Computed values

Crystal & Symmetry & Theory & Remark & Result \\
\hline
FeRhPdZn & F-43m & r2SCAN meta-GGA & - & net moment 4.14 μB/formula unit \\
MnNiAg$_2$O$_4$ & P2/m, No. 10 & r2SCAN+U & - & magnetic moment per formula unit 0.00 μB \\
Ti$_3$Zr$_{12}$PtPb$_{16}$O$_{48}$ & P1, No. 1 & r2SCAN meta-GGA & - & net magnetic moment 0.00 μB/formula unit \\
MnSrNaO$_3$ & Cmce, No. 64 & PBE+U & another spin order may be lower & net magnetic moment 4.00 μB/formula unit \\
C14 Fe$_2$Ti & - & DFT (PBE) & doubtful & total spin moment 2.59 μB/formula unit \\
Co$_3$LuB$_2$ & P6/mmm, No. 191 & vdW-DF2 & - & total magnetic moment per formula unit 0.00 μB \\
Be$_6$ZnMgO$_8$ & I$\bar{4}$m2, No. 119 & r2SCAN meta-GGA & - & total spin moment 0.00 μB per formula unit \\
SnGaLi & P$\bar{6}$m2, No. 187 & r2SCAN meta-GGA & - & total magnetic moment 0.00 μB per formula unit \\
Al$_8$Fe$_4$Ac & I4/mmm, No. 139 & r2SCAN meta-GGA & - & net moment 0.00 μB/formula unit \\
Mo$_2$FeLiO$_8$ & P$\bar{1}$, No. 2 & r2SCAN+U & - & net magnetic moment 0.00 μB per formula unit \\
GaZr$_3$N & Cmcm, No. 63 & r2SCAN meta-GGA & - & total magnetic moment per formula unit 0.00 μB \\
Mn3CdN & Pm-3m & LDA (VWN) & not the ground state & magnetic moment 8.90 μB/formula unit \\
Ba2Ac3O2N2H & I4/mmm & r2SCAN+rVV10 & - & net magnetic moment 0.00 μB/formula unit \\
CoCuNa$_2$F$_6$ & P2$_1$/c, No. 14 & r2SCAN+U & - & magnetic moment 2.0 μB per formula unit \\
HfTeSe & Cm, No. 8 & r2SCAN+rVV10 & - & magnetic moment 0.00 μB/formula unit \\
GaZnAu$_5$ & Cmcm, No. 63 & r2SCAN meta-GGA & - & total spin moment 0.00 μB/formula unit \\